Computed values

r²SCAN gives Ca4Ag5Au2 (space group P2/m) an energy above hull of 63 meV/atom, a cohesive energy of 3.09 eV/atom, a states at Fermi level of 0.35 per eV per atom, an unenhanced Sommerfeld coefficient of 9.1 mJ/(mol K²), a density of 6.97 g/cm³ and a formation energy with spin-orbit coupling of -0.412 eV/atom.
PBEsol+DMFT gives Ti2CoPd2Si4 (space group P-3m1) (-0.8% uniaxial strain along [11-20]) an electronic heat capacity coefficient γ of 18.657 mJ/(mol K²).
PBEsol+DMFT predicts that IrCuO4 (space group I41md) has an electronic heat capacity coefficient γ of 6.576 mJ/(mol K²).
PBEsol predicts that ordered Ga0.25Al0.75Sb (space group Pm) has a lowest optical phonon at the zone centre (negative if imaginary) of 42.16 cm⁻¹, a mean linear thermal expansion coefficient at 300 K of 4.535 10⁻⁶/K, a mean Grüneisen parameter at 300 K of 0.552, a heat capacity at constant pressure at 300 K of 46.18 J/(mol K) and an entropy at 298.15 K of 69.14 J/(mol K).
self-consistent phonons (a learned potential corrected by r2SCAN, on DFT's structure as the potential relaxed it when warm) gives CuAu2AsO4 (space group P1) (remark: relaxed again to an a axis 8% shorter than its try's) a vibrational entropy at 300 K by SCPH in a potential corrected to r2SCAN of 232.0 J/(mol K), a vibrational free energy at 300 K by SCPH in a potential corrected to r2SCAN of 6.9 meV per atom and an anharmonicity σ at 300 K by SCPH in a potential corrected to r2SCAN of 0.26.
r²SCAN gives NbPd5Zn (space group P4/mmm) an energy above hull of 51 meV/atom, a cohesive energy of 4.48 eV/atom, a states at Fermi level of 0.19 per eV per atom, an unenhanced Sommerfeld coefficient of 3.15 mJ/(mol K²) and a density of 10.47 g/cm³.
r2SCAN+rVV10 predicts that rhombohedral caesium germanium bromide (CsGeBr3) (space group R3m) has an isochoric heat capacity (50 K) of 82.0 J/(mol K), an isochoric heat capacity (100 K) of 108.0 J/(mol K), an isochoric heat capacity (200 K) of 119.5 J/(mol K), an isochoric heat capacity (298 K) of 122.5 J/(mol K), an isochoric heat capacity (600 K) of 124.0 J/(mol K) and an isochoric heat capacity (1000 K) of 124.5 J/(mol K).
r²SCAN predicts that La2SnO5 (space group Pnma) has an isochoric heat capacity (50 K) of 33.6 J/(mol K), an isochoric heat capacity (100 K) of 79.2 J/(mol K), an isochoric heat capacity (200 K) of 137.6 J/(mol K), an isochoric heat capacity (298 K) of 164.8 J/(mol K), an isochoric heat capacity (600 K) of 189.6 J/(mol K) and an isochoric heat capacity (1000 K) of 196.0 J/(mol K).
r²SCAN gives SrScPt2Ga2 (space group P-3m1) an energy above hull of 0.0 meV/atom, a cohesive energy of 4.86 eV/atom, a states at Fermi level of 0.55 per eV per atom, an unenhanced Sommerfeld coefficient of 7.74 mJ/(mol K²), a density of 8.88 g/cm³ and a formation energy with spin-orbit coupling of -1.039 eV/atom.
r²SCAN gives CmCr2B6 (space group Immm) an energy above hull of 0.0 meV/atom, a cohesive energy of 5.85 eV/atom, a states at Fermi level of 0.33 per eV per atom, an unenhanced Sommerfeld coefficient of 0.94 ×10⁻⁴ k_B/K per atom, a density of 8.35 g/cm³ and a net moment of 5.69 μB per formula unit.
r²SCAN gives CaAu3Sn (space group P4/nmm) an energy above hull of 80 meV/atom, a cohesive energy of 3.58 eV/atom, a states at Fermi level of 0.43 per eV per atom, an unenhanced Sommerfeld coefficient of 5.00 mJ/(mol K²), a density of 10.91 g/cm³ and a formation energy with spin-orbit coupling of -0.456 eV/atom.
PBEsol+DMFT predicts that ordered W0.5Mo0.5O2 (space group Imm2) has an electronic heat capacity coefficient γ of 3.948 mJ/(mol K²).
r2SCAN+rVV10 gives Sn2SbSe (space group P4mm) an energy above hull of 36 meV/atom, a cohesive energy of 3.32 eV/atom, a states at Fermi level of 0.25 per eV per atom, an unenhanced Sommerfeld coefficient of 2.40 mJ/(mol K²), a density of 6.45 g/cm³ and a formation energy with spin-orbit coupling of -0.204 eV/atom.
r2SCAN, quasi-harmonic to first order, at constant pressure, with the electrons' part, if any gives CrTiN2 (space group R-3m) a heat capacity at constant pressure at 300 K by r2SCAN of 75.2 J/(mol K).
r2SCAN+rVV10 gives amorphous Si83La10Al7 oxynitride with 62% N (remark: a learned potential made the glass) a vibrational entropy at 300 K of 1.49 k_B per atom and a zero-point energy of 103 meV/atom.
r²SCAN gives Co3Ni2Ir6 (space group P-1) an energy above hull of 50 meV/atom, a cohesive energy of 5.98 eV/atom, a states at Fermi level of 0.90 per eV per atom, an unenhanced Sommerfeld coefficient of 23.3 mJ/(mol K²), a density of 17 g/cm³ and a formation energy with spin-orbit coupling of 0.030 eV/atom.